Computed values

At the r2SCAN level, CaAu₂Ge₂ in I4/mmm shows a real relative permittivity (n² − k²) at 633 nm of -5.2 and an ε_2 at 633 nm of 6.2.
According to r2SCAN, Ba₃Rh₇Zn₂ in R3̄m has a real relative permittivity (n² − k²) at 633 nm of -5.5 and an ε_2 at 633 nm of 22.
According to r2SCAN, Hf2ZrNiCu2Ga3 in Amm2 has a real relative permittivity (n² − k²) at 633 nm of 2.3 and an ε_2 at 633 nm of 21.
At the r2SCAN level, La₂Pt₃AuSi₄ in P4̄m2 shows a real relative permittivity (n² − k²) at 633 nm of 2.2 and an ε_2 at 633 nm of 13.
According to r2SCAN, BaCu₄Ga₂ in I4/mcm has a real relative permittivity (n² − k²) at 633 nm of -5.3 and an ε_2 at 633 nm of 10.
At the r2SCAN level, SrZrTiIr₂ in I4̄m2 shows a real relative permittivity (n² − k²) at 633 nm of 4.9 and an ε_2 at 633 nm of 16.
According to r2SCAN, Zr₈Ti in I4/mmm has a real relative permittivity (n² − k²) at 633 nm of -6.2 and an ε_2 at 633 nm of 18.
According to r2SCAN, Sc₃InAl₂ in P4/mmm has a real relative permittivity (n² − k²) at 633 nm of 0.59 and an ε_2 at 633 nm of 17.
According to r2SCAN, Hf₂TiN₂ in Pnma has a real relative permittivity (n² − k²) at 633 nm of -3.2 and an ε_2 at 633 nm of 18.
According to r2SCAN, Li2AgGe in R-3m has a real relative permittivity (n² − k²) at 633 nm of -7.3 and an ε_2 at 633 nm of 6.9.
According to r2SCAN, La₂Pt₄Ge₃P in P4̄m2 has a real relative permittivity (n² − k²) at 633 nm of 0.66 and an ε_2 at 633 nm of 15.
According to r2SCAN, V₃CrRu₄ in Pmmm has a real relative permittivity (n² − k²) at 633 nm of 8.2 and an ε_2 at 633 nm of 37.
At the r2SCAN level, Fe₃Ga in I4/mmm shows a real relative permittivity (n² − k²) at 633 nm of -2.6 and an ε_2 at 633 nm of 18.
At the r2SCAN level, ScMg₂Rh in Cmcm shows a real relative permittivity (n² − k²) at 633 nm of -3.9 and an ε_2 at 633 nm of 13.
At the r2SCAN level, SrMg₂PtGe in I4mm shows a real relative permittivity (n² − k²) at 633 nm of -0.83 and an ε_2 at 633 nm of 17.
At the r2SCAN level, Ca₂NiAsN in P4/mmm shows a real relative permittivity (n² − k²) at 633 nm of 2.2 and an ε_2 at 633 nm of 2.8.